Simulation summary

formula, symmetry, case, theory, remark, result
Os4Sr11O24, "C2/c, no. 15", -, HSE06, -, calculated band gap 1.3 eV
Au2YLa, "P4/mmm, no. 123", -, r2SCAN, -, 450 nm reflectance 46 %; 550 nm reflectance 59 %; 633 nm reflectance 53 %; 650 nm reflectance 53 %
In3Zn3La2, "Pmmm, no. 47", -, r2SCAN, -, bulk resistivity times mean free path along the axis where the product is largest 27.9 ×10⁻¹⁶ Ω m²
Rh8Ca3B6, "Fmmm, no. 69", -, r²SCAN with spin–orbit coupling, "The undoped crystal's own electrons and holes change the coefficient by 10 μV/K or more up to 10²¹ per cm³ at 300 K, up to 10²¹ at 600 K and up to 10²¹ at 900 K, and the second set's often at heavier doping and lower temperature too. Those values, of which some even have their sign reversed, hang on the overlap, and on giving electrons and holes the same relaxation time. r2SCAN can close a real gap", intrinsic a-axis conductivity normalised by the relaxation time τ at 300 K 250 ×10¹⁸ per Ω m s; intrinsic a-axis conductivity normalised by the relaxation time τ at 600 K 250 ×10¹⁸ per Ω m s; intrinsic a-axis conductivity normalised by the relaxation time τ at 900 K 240 ×10¹⁸ per Ω m s; intrinsic b-axis conductivity per unit relaxation time (σ_b/τ) at T = 300 K 190 ×10¹⁸ per Ω m s; intrinsic b-axis conductivity per unit relaxation time (σ_b/τ) at T = 600 K 180 ×10¹⁸ per Ω m s; intrinsic b-axis conductivity per unit relaxation time (σ_b/τ) at T = 900 K 180 ×10¹⁸ per Ω m s
AgCdZn4NiFe, "Pmmm, no. 47", 1/1 superlattice, LDA, doubtful, net magnetic moment μ 0.2 μB per atom
FeRh2Si, "P4/mmm, no. 123", -, r2SCAN, -, CIELAB lightness L* 76; CIE a* 3; colour coordinate b* 2; colour coordinate C* (CIELAB) 4
F-43m InP (100)/Pnma CaH2 (001) interface, -, -, r²SCAN+rVV10 with HSE06 band edges, -, VBO (film relative to the substrate) 1.64 eV; CBO (film relative to the substrate) -1.11 eV
pyrochlore Ru2Ca2O7, -, -, r2SCAN, -, B_0 168 GPa